Calculated properties

When NaCaB5O6(OH)6·5H2O (P-1) is calculated with hybrid DFT (HSE06), the theoretical lowest direct bandgap is 7.23 eV and the theoretical band-gap energy (incl. SOC) is 7.18 eV.